P-3m1 Pr2O2S(01-11) on R-3m MgCN2(01-12) by r2SCAN+rVV10 with HSE06 band edges (remark: 4f levels left out) => valence band offset of the film with respect to the substrate 0.78 eV, conduction band offset of the film with respect to the substrate -0.37 eV
tetragonal InGaSb₂(100) [zincblende (110)] on a cubic CdTe(110) substrate by r2SCAN+rVV10 (remark: not checked against measurements) => valence band offset of the film with respect to the substrate 0.70 eV, conduction band offset of the film with respect to the substrate -0.37 eV
cubic NaCl(100) on an orthorhombic MgB₇(010) substrate by r2SCAN+rVV10 with HSE06 band edges => valence band offset of the film with respect to the substrate -3.73 eV, conduction band offset of the film with respect to the substrate 0.799 eV
trigonal SrMg₂N₂(0001) on a rhombohedral RbHoSe₂(112̄0) substrate, lattice match 2 by r2SCAN+rVV10 with HSE06 band edges (remark: 4f levels left out) => valence band offset of the film with respect to the substrate 0.224 eV, conduction band offset of the film with respect to the substrate 0.605 eV
monoclinic Ga₂O₃(100) on a defect chalcopyrite ZnAl₂Te₄(100) substrate by r2SCAN+rVV10 with HSE06 band edges => valence band offset of the film with respect to the substrate -1.74 eV, conduction band offset of the film with respect to the substrate 0.232 eV
hexagonal Li₃P(0001) on a hexagonal Na₃P(0001) substrate by r2SCAN+rVV10 with HSE06 band edges => valence band offset of the film with respect to the substrate 0.121 eV, conduction band offset of the film with respect to the substrate 0.249 eV
perovskite YScO₃(110) on a rhombohedral MgTiO₃(011̄2) substrate by r2SCAN+rVV10 with HSE06 band edges => valence band offset of the film with respect to the substrate 0.70 eV, conduction band offset of the film with respect to the substrate 1.74 eV
cubic AlAs(100) on an orthorhombic SrBi₂Ta₂O₉(100) substrate by r2SCAN+rVV10 with HSE06 band edges => valence band offset of the film with respect to the substrate 2.62 eV, conduction band offset of the film with respect to the substrate 0.87 eV
tetragonal AgInS₂(101) on a tetragonal AgGaSe₂(101) substrate by r2SCAN+rVV10 with dielectric-dependent hybrid r2SCAN band edges (remark: not checked against measurements) => valence band offset of the film with respect to the substrate -0.37 eV, conduction band offset of the film with respect to the substrate -0.22 eV
Fdd2 PdF4(110) on P-3m1 SnSe2(0001) by r2SCAN+rVV10 with HSE06 band edges => valence band offset of the film with respect to the substrate -1.67 eV, conduction band offset of the film with respect to the substrate 0.02 eV
tetragonal Ga₂AsP(001) [zincblende (100)] on a tetragonal ZnSiAs₂(100) substrate, lattice match 4 by r2SCAN+rVV10 with HSE06 band edges (remark: not checked against measurements) => valence band offset of the film with respect to the substrate -0.05 eV, conduction band offset of the film with respect to the substrate 0.01 eV
rhombohedral BaSiF₆(112̄0) on a cubic KBr(100) substrate by r2SCAN+rVV10 with HSE06 band edges => valence band offset of the film with respect to the substrate -3.72 eV, conduction band offset of the film with respect to the substrate 1.08 eV
cubic In₂O₃(110) on a cubic HfO₂(110) substrate by r2SCAN+rVV10 with HSE06 band edges => valence band offset of the film with respect to the substrate -0.626 eV, conduction band offset of the film with respect to the substrate -3.45 eV
ferroelectric orthorhombic ZrO₂(110) on an orthorhombic Ca₂Si(011) substrate by r2SCAN+rVV10 with HSE06 band edges => valence band offset of the film with respect to the substrate -5.06 eV, conduction band offset of the film with respect to the substrate -0.24 eV
hexagonal MoS₂(0001) on a tetragonal Cu₂HgSiTe₄(103) substrate by r2SCAN+rVV10 with HSE06 band edges => valence band offset of the film with respect to the substrate -0.76 eV, conduction band offset of the film with respect to the substrate -0.01 eV
C2/c CaAl4O7(100) on F-43m ZnSe(100) by r2SCAN+rVV10 with HSE06 band edges => valence band offset of the film with respect to the substrate -1.99 eV, conduction band offset of the film with respect to the substrate 1.54 eV